DFT results

[DFT-PBEsol] MnCo4Fe (P6/mmm, #191), +2.4% uniaxial strain along [0001] (remark: doubtful): mean strain normal to the load axis = -0.261 %
[DFT-r2SCAN] BiPtBaO6 (P312, #149), -1% uniaxial strain along [11-20]: mean strain normal to the load axis = 0.407 %
[DFT-HSE06] ZnCd2Mg3Te6 (P-4m2, #115), +1% uniaxial strain along [001]: mean strain normal to the load axis = -0.391 %
[HSE06+D3] antimony telluride (Sb2Te3) (P-3m1, #164), +3% uniaxial strain along [1-100]: mean strain normal to the load axis = -0.766 %
[DFT-r2SCAN] AlBP2 (P3m1, #156), +1% uniaxial strain along [1-100]: mean strain normal to the load axis = -0.164 %